[r²SCAN] In2Se5 [Cc]: average high-frequency dielectric constant ε_∞ = 7.70, mean static relative permittivity ε_s = 12.8, average polar phonon energy = 16 meV, average phonon energy ⟨ħω⟩ = 16 meV
[r2SCAN+rVV10 with HSE06 band edges] ZnSnSb2(110)/InGaSb2(112) [zincblende (110)], fit 2 (remark: not checked against measurements): valence band step from InGaSb2 to ZnSnSb2 = -0.03 eV, conduction band step from InGaSb2 to ZnSnSb2 = 0.22 eV
[r2SCAN+U] Nb2CoMg2O8 [#15]: first-neighbor distance r(Nb–O) = 1.82 Å, first-neighbor distance r(Mg–O) = 1.98 Å, first-neighbor distance r(Co–O) = 2.07 Å
[r²SCAN] InAgAuCu [#119]: formation enthalpy = -0.06 eV per atom
[r2SCAN+rVV10] C17H19IrOS [P-1]: E_coh (SOC) = 4.92 eV per atom
[r2SCAN+rVV10 with HSE06 band edges] NaHoS2(10-14)/AlInP2(001) [zincblende (100)] (remark: 4f levels left out): valence band step from AlInP2 to NaHoS2 = -1.39 eV, conduction band step from AlInP2 to NaHoS2 = -0.47 eV
[r²SCAN] YTiAs [I4/mmm]: ⟨V_Bader⟩(Y) = 17.1 Å^3, ⟨V_Bader⟩(Ti) = 14.8 Å^3, ⟨V_Bader⟩(As) = 29.3 Å^3
[r2SCAN+rVV10 shifted to the HSE06 gap] BaSb2Se4 [#14]: real part of the refractive index at 589 nm with the electric field 23° off the a axis = 3.54, RI at 589 nm (along b) = 3.79, refractive index (589 nm, 65° from c) = 4.85
[r²SCAN] MgCd2S3 [Imm2], at 300 K: frequency below which phonons contribute 50% of κ_L in 100 nm grains = 49 cm-1, frequency below which phonons contribute 90% of κ_L in 100 nm grains = 135 cm-1
[r2SCAN+rVV10] W(110) on TaN(10−11) (ε-TaN structure): interface separation energy = 4.20 J/m2, metal–substrate work of adhesion W_a (not exceeding 2σ_metal) = 4.20 J/m2, equilibrium contact angle = 86 °, interfacial distance = 1.48 Å
[r2SCAN with HSE06 band edges] Mo4Nd2TlLiO16 [#15], zirconium at the neodymium position (Zr_Nd) (remark: further charges may be stable): ZPL energy for hole capture by the 0 charge state = 2.98 eV, lattice reorganization energy λ (h⁺ capture, initial q = 0) = 1.16 eV, ⟨ħω⟩ (h⁺ capture, initial q = 0) = 75 meV, classical energy barrier for hole capture by multiphonon emission at charge 0 = 0.72 eV, PL peak position for radiative hole capture by the 0 charge state = 1.83 eV, luminescence band width at 300 K for capture of a hole by the defect with charge 0 = 0.73 eV
[HSE06 + spin-orbit coupling] SrS3 [#41], hole carriers: Seebeck coefficient α for a doping density of 1e+18/cm³ at 300 K = 450 uV/K, Seebeck coefficient α for a doping density of 1e+19/cm³ at 300 K = 257 uV/K, Seebeck coefficient α for a doping density of 1e+20/cm³ at 300 K = 95 uV/K, Seebeck coefficient α for a doping density of 1e+21/cm³ at 300 K = 24 uV/K